## CdO (space group Fm-3m)
vdW-DF2 results
volume of the conventional unit cell: 116.4 Å³
number of formula units Z: 4

## La2Ir4GeSn3 (space group P-4m2)
GGA-PBEsol results
volume of the conventional unit cell: 208.1 Å³
number of formula units Z: 1
volume per atom: 20.81 Å³

## BiFe2I8 (space group Cm)
r²SCAN+U+rVV10 results
volume of the conventional unit cell: 892.5 Å³
number of formula units Z: 2

## K2Na7Sb3 (space group P63/mmc)
HSEsol results
volume of the conventional unit cell: 748.1 Å³
number of formula units Z: 2
volume per atom: 31.17 Å³

## BaSb2Se4 (space group P21/c)
r²SCAN+rVV10 results
volume of the conventional unit cell: 1655 Å³
number of formula units Z: 8
volume per atom: 29.55 Å³

## fluorite-type PtGa2
GGA-PBE results
volume of the conventional unit cell: 218.2 Å³
number of atoms in the cell: 12
volume per atom: 18.18 Å³

## ordered Ta0.5Nb0.5Mo4 (space group Cmmm)
vdW-DF3-opt1 results
volume of the conventional unit cell (20 atoms): 316.7 Å³
volume per atom: 15.83 Å³

## yttrium niobate (space group P21)
SevenNet-l3i5 (machine-learned potential) results
volume of the conventional unit cell (Z = 2): 150.4 Å³